Calculated properties

* zirconium gallium germanide Zr4Ga3Ge [Pmm2, orthorhombic]: r2SCAN magnetization M 0.0 μ_B/atom
* BaPt2Zn3 intermetallic [Cmcm, orthorhombic]: r2SCAN magnetization M 0.0 μ_B/atom
* BiSbI2 [C2/m, monoclinic]: r²SCAN+rVV10 magnetization M 0.0 μ_B/atom
* tetragonal potassium chromium trifluoride: r²SCAN+rVV10 magnetization M 0.0 μ_B/atom